DFT results

SevenNet-0 (machine-learned potential) predicts that PtNiSi (I-4m2, No. 119) has a cell volume of 85.44 Å³ and a number of atoms in the cell of 6.

rev-vdW-DF2 predicts that Ag2Br3Cl (Pm) has a cell volume of 161.5 Å³, a number of formula units Z of 1 and a volume per atom of 26.92 Å³.

rSCAN gives PtCuGaIn (F-43m, No. 216) a cell volume of 252.7 Å³ and a number of formula units Z of 4.

vdW-DF2 predicts that La2RhZnC (P4/mmm, No. 123) has a cell volume of 120.3 Å³ and a number of atoms in the cell of 5.

DFT-r2SCAN predicts that GaAl2AsBi2 (P3m1, No. 156) has a cell volume of 347.2 Å³ and a number of atoms in the cell of 12.

r²SCAN+U predicts that La3MnGa5O14 (P321, No. 150) has a cell volume of 297.2 Å³ and a number of formula units Z of 1.

PET-OMAD-S (machine-learned potential) predicts that ScZrBi (I4/mmm, No. 139) has a cell volume of 281.2 Å³, a number of atoms in the cell of 12 and a volume per atom of 23.43 Å³.

DFT-r2SCAN gives beta-lead(II) fluoride a cell volume (12 atoms) of 207.6 Å³ and a volume per atom of 17.30 Å³.

DFT-r2SCAN gives cesium tetratitanate (C2/m, No. 12) a cell volume (Z = 4) of 901.8 Å³.

DFT-PBEsol gives B2Al3P3Sb2 (R3m, No. 160) a cell volume (hexagonal axes, Z = 3) of 584.2 Å³ and a volume per atom of 19.47 Å³.

r²SCAN+SOC predicts that AlMo (I41/amd, No. 141) has a cell volume of 119.1 Å³ and a number of atoms in the cell of 8.

DFT-PBEsol predicts that Rb3SeO4F (I4/mcm, No. 140) has a cell volume of 680.8 Å³ and a number of formula units Z of 4.

rigid-ion Morse (force field) gives ilmenite-type zinc metatitanate (R-3, No. 148) a cell volume (hexagonal axes) of 310.7 Å³ and a number of atoms in the cell of 30.

DFT-r2SCAN gives Ga3SbN2 (Cmc21, No. 36) a cell volume (24 atoms) of 375.1 Å³.

r²SCAN+SOC gives CaBePH (P3m1, No. 156) a cell volume of 54.39 Å³ and a number of atoms in the cell of 4.

DFT-PBEsol gives BaMg4Ge2Si (P4/mmm) a cell volume (Z = 1) of 182.9 Å³.

DFT (LDA) gives chromium sulfide bromide (Pmmn, No. 59) a cell volume of 124.2 Å³ and a number of atoms in the cell of 6.

MACE-MPA-0 (machine-learned potential) gives GdAl2GaO6 (Cm) a cell volume (Z = 2) of 238.5 Å³ and a volume per atom of 11.93 Å³.

DFT-r2SCAN predicts that nickel monosilicide (Pmmn, No. 59) has a cell volume (4 atoms) of 45.26 Å³.

DFT-PBEsol predicts that α-Sr2CrO4 (I4/mmm, No. 139) has a cell volume (14 atoms) of 176.6 Å³ and a volume per atom of 12.61 Å³.

r²SCAN+U gives Lu5Mo2O12 (C2) a cell volume of 478.0 Å³, a number of formula units Z of 2 and a volume per atom of 12.58 Å³.

DFT-r2SCAN predicts that tetracalcium trialuminate (I-43m, No. 217) has a cell volume (46 atoms) of 679.4 Å³ and a volume per atom of 14.77 Å³.

r²SCAN+U gives Cs2UI5Br (Cm) a cell volume (18 atoms) of 857.3 Å³.

DFT (LDA) predicts that WTa5Ti2 (P-4m2, No. 115) has a cell volume (8 atoms) of 134.9 Å³.

PET-MAD-S 1.6 (machine-learned potential) predicts that Sn2SbI (P4/mmm, No. 123) has a cell volume (Z = 1) of 132.1 Å³.

DFT-PBEsol predicts that HfTi3Mn3Ir (Pmmm) has a cell volume (Z = 1) of 110.4 Å³.

HSE12s gives Zr2IrCo (R-3m) a cell volume (hexagonal axes) of 209.8 Å³, a number of formula units Z of 3 and a volume per atom of 17.49 Å³.

DFT-r2SCAN predicts that Ti6RhIn (Pm-3, No. 200) has a cell volume of 134.8 Å³, a number of atoms in the cell of 8 and a volume per atom of 16.85 Å³.

r²SCAN+rVV10 predicts that CsLaIn2Br6 (R3, No. 146) has a cell volume (hexagonal axes) of 1172 Å³ and a number of formula units Z of 3.

DFT-r2SCAN predicts that Ga5AlP2Sb4 (C2, No. 5) has a cell volume (Z = 2) of 616.4 Å³.

vdW-DF-cx predicts that InAsS3 (Cmc21, No. 36) has a cell volume of 430.6 Å³ and a number of atoms in the cell of 20.

DFT-HSE06 predicts that chalcopyrite ZnGeP2 (I-42d) has a cell volume (16 atoms) of 321.8 Å³.